Calculated properties

According to DFT (r2SCAN), intermetallic MnNi6Sn (space group No. 187) has an average partial charge on manganese by Bader partitioning of 0.71 e, an average partial charge on nickel by Bader partitioning of -0.21 e and an average partial charge on tin by Bader partitioning of 0.55 e.
According to r2SCAN+rVV10, tantalum telluride (TaTe5) (space group No. 63) has an energy per unit area required to peel a layer from the bulk of 18.1 meV/Å^2 and a non-dispersion part of the exfoliation energy of 3.43 meV/Å^2.